At the r2SCAN + spin-orbit coupling level, holes in ZnIr2S4 in Fd-3m (remark: The undoped crystal's own electrons and holes change the coefficient by 10 μV/K or more up to 10¹⁸ per cm³ at 900 K, and the second set's often at heavier doping and lower temperature too. Those values hang on the gap, and on giving electrons and holes the same relaxation time. r2SCAN usually makes a gap too narrow. HSE06 gives these bands a gap of 2.13 eV) shows a S (900 K, doping 1e+18 cm⁻³) of 606 μV K⁻¹, a S (900 K, doping 1e+19 cm⁻³) of 620 μV K⁻¹, a S (900 K, doping 1e+20 cm⁻³) of 424 μV K⁻¹ and a S (900 K, doping 1e+21 cm⁻³) of 223 μV K⁻¹. At the HSE06 + spin-orbit coupling level, p-type conduction in tetragonal Ca2ZnSi2O7 in P-42_1m shows a S (900 K, doping 1e+18 cm⁻³) of 792 μV K⁻¹, a S (900 K, doping 1e+19 cm⁻³) of 593 μV K⁻¹, a S (900 K, doping 1e+20 cm⁻³) of 395 μV K⁻¹ and a S (900 K, doping 1e+21 cm⁻³) of 201 μV K⁻¹. At the r2SCAN + spin-orbit coupling level, electrons in TeSe2 in P-3m1 (remark: The undoped crystal's own electrons and holes change the coefficient by 10 μV/K or more up to 10¹⁸ per cm³ at 300 K, up to 10¹⁹ at 600 K and up to 10²⁰ at 900 K, and the second set's often at heavier doping and lower temperature too. Those values, of which some even have their sign reversed, hang on the gap, and on giving electrons and holes the same relaxation time. r2SCAN usually makes a gap too narrow. HSE06 gives these bands a gap of 0.15 eV) shows a S (900 K, doping 1e+18 cm⁻³) of 19 μV K⁻¹, a S (900 K, doping 1e+19 cm⁻³) of -18 μV K⁻¹ and a S (900 K, doping 1e+20 cm⁻³) of -136 μV K⁻¹. At the HSE06 + spin-orbit coupling level, p-type conduction in cubic BaCl2 in Fm-3m shows a S (900 K, doping 1e+18 cm⁻³) of 885 μV K⁻¹, a S (900 K, doping 1e+19 cm⁻³) of 686 μV K⁻¹, a S (900 K, doping 1e+20 cm⁻³) of 488 μV K⁻¹ and a S (900 K, doping 1e+21 cm⁻³) of 292 μV K⁻¹.